Computed values

## HfTaC$_2$ in P4/nmm, no. 129, keeping the HfZrC$_2$ lattice
DFT (PBEsol) results
remark: doubtful
density of states within about 0.2 eV of the Fermi level: 0.292 states/eV per atom